Q: What does DFT (PBEsol) give for orthorhombic TiAl<sub>2</sub> [Cmmm] (under biaxial strain of -3% in the (100) plane, other dimensions fixed)?
A: The density of states within about 0.2 eV of the Fermi level is 0.440 states/eV per atom, the energy relative to the unstrained cell is 25.99 meV/atom and the mean in-plane stress, positive in tension is -9.564 GPa.

Q: What does DFT-LDA give for cubic ZrCu<sub>4</sub>Al [F-43m]?
A: The density of states within about 0.2 eV of the Fermi level is 0.597 states/eV per atom.